Computed values

DFT-r2SCAN predicts that Al3As4N2Sb3 (space group P3m1, trigonal) has a density of states within about 0.4 eV of the Fermi level of 0.327 states/eV per atom.

r2SCAN+rVV10 gives the Fe_Ni defect in Ga7Ni3 (space group Im-3m, cubic) (1 in 12) a density of states within about 0.4 eV of the Fermi level of 0.330 states/eV per atom.